Within DFT (PBEsol), CaBe2Ge2-type YIr₂Si₂ is found to have a cell volume of 163.5 Å³, a number of atoms in the cell of 10 and a volume per atom of 16.35 Å³.

Within DFT (r2SCAN), rhombohedral Ir₃Mg₄ (R3̄m) (remark: doubtful: it relaxed to a cell whose proportions differ from the given one's by over 8%) is found to have a unit cell volume (hexagonal axes) of 354.0 Å³ and a number of atoms in the cell of 21.